SnHg₂ZnTe₄ (P4̄m2, no. 115) by LDA -> unit cell volume (8 atoms) 269.9 Å³
ScTaGa2Si2 (C2) by PET-OMAD-S (machine-learned potential) -> unit cell volume (12 atoms) 191.1 Å³, volume per atom 15.93 Å³
dicobalt boride (I4/mcm, no. 140) by MACE-MPA-0 (machine-learned potential) -> unit cell volume 103.5 Å³, number of formula units Z 4
ordered GaTe₀.₅Se₀.₂₅S₀.₂₅ (P3m1, no. 156) by PET-MAD-S 1.6+D3(BJ) (machine-learned potential) -> unit cell volume 211.8 Å³, number of atoms in the cell 8, volume per atom 26.47 Å³
brannerite-type zinc metavanadate by r2SCAN -> unit cell volume (Z = 2) 197.3 Å³
MnCo₈ (I4/mmm, no. 139) by r2SCAN -> unit cell volume 200.6 Å³, number of formula units Z 2
TaW₂ (Fmmm, no. 69) by PBEsol -> unit cell volume (Z = 4) 194.5 Å³
RbCd₂AsSe (I4̄m2, no. 119) by PET-OMAD-S+D3(BJ) (machine-learned potential) -> unit cell volume (Z = 2) 317.0 Å³
NbRu₇ (Fmm2, no. 42) by PET-MAD-S 1.6 (machine-learned potential) -> unit cell volume 448.3 Å³, number of formula units Z 4
Rb₂CaS₂ (Ibam, no. 72) by r²SCAN+rVV10 -> unit cell volume (Z = 4) 679.6 Å³
NbW₃ (Immm, no. 71) by optB86b-vdW -> unit cell volume 130.2 Å³, number of atoms in the cell 8
InBi₂O₄Br (P4/mmm, no. 123) by PBEsol -> unit cell volume 132.6 Å³, number of formula units Z 1
Zr8Mo4CN3 (P-3m1) by r2SCAN -> unit cell volume 257.3 Å³, number of formula units Z 1, volume per atom 16.08 Å³
BaAl₂Ge₂ (I4/mmm, no. 139) by PBEsol -> unit cell volume 227.5 Å³, number of formula units Z 2
AlTaO4 (Pnc2) by PBE -> unit cell volume 124.7 Å³, number of formula units Z 2
NiW (P4/mmm) by r2SCAN -> unit cell volume (Z = 1) 25.99 Å³
LaAg8Mn7F48 (P1) by r²SCAN+U -> unit cell volume (64 atoms) 844.2 Å³
CsNaSe (P4/nmm, no. 129) by r2SCAN -> unit cell volume (Z = 2) 202.3 Å³, volume per atom 33.72 Å³
TiCu₂Al (P6₃/mmc, no. 194) by PBEsol -> unit cell volume (Z = 2) 109.7 Å³, volume per atom 13.72 Å³
YCuIn (C2/m) by PBEsol -> unit cell volume 248.5 Å³, number of formula units Z 4
Ba4ZnCd3Sn4 (Imm2) by r2SCAN -> unit cell volume 812.0 Å³, number of atoms in the cell 24
HfNbSe₄ (P2/m, no. 10) by r²SCAN+D3(BJ) -> unit cell volume (Z = 1) 139.8 Å³
Sn₂Ge₂SeTe₃ (Cm, no. 8) by PET-MAD-S 1.6 (machine-learned potential) -> unit cell volume 476.0 Å³, number of formula units Z 2
GaAl₄BAs₆ (P3m1, no. 156) by PBEsol -> unit cell volume (12 atoms) 256.4 Å³
epsilon-dititanium nitride by MACE-MPA-0 (machine-learned potential) -> unit cell volume (6 atoms) 73.85 Å³
LiZn₃ (Imm2, no. 44) by r2SCAN -> unit cell volume (Z = 2) 111.8 Å³
PdNiAuZn (P4₂22, no. 93) by PBEsol -> unit cell volume (Z = 4) 219.6 Å³
ordered In₁.₅Ga₀.₅O₃ (R3, no. 146) by SevenNet-l3i5+D3(BJ) (machine-learned potential) -> unit cell volume (hexagonal axes, 30 atoms) 365.5 Å³, volume per atom 12.18 Å³
NaRhSe2 (R-3m) by HISS -> unit cell volume (hexagonal axes, Z = 3) 242.5 Å³, volume per atom 20.21 Å³
barium thorium oxide (Imma, no. 74) by r²SCAN+rVV10 -> unit cell volume 362.8 Å³, number of formula units Z 4, volume per atom 18.14 Å³
In2Ga5Sb7 (R3m) by MACE-MPA-0+D3(BJ) (machine-learned potential) -> unit cell volume (hexagonal axes) 1276 Å³, number of formula units Z 3
Hf₃Se₂Te₄ (P3̄m1, no. 164) by vdW-DF3-opt1 -> unit cell volume 248.0 Å³, number of formula units Z 1